When the Ge/Zn$_{0.1875}$Cd$_{0.8125}$S heterojunction (substrate: Ge(110)) is calculated with HSE06 + spin-orbit coupling (remark: this method failed a lab check: barrier for electrons), the electron barrier from the first layer into the second is -0.381 eV.
We ran DFT (r2SCAN) on Au2CuSi [Imm2] and found that its absorption of a small sphere in water (400 to 700 nm) is 16 μm²/μm³ and its absorption of a small sphere in water (700 to 1350 nm) is 4.2 μm²/μm³.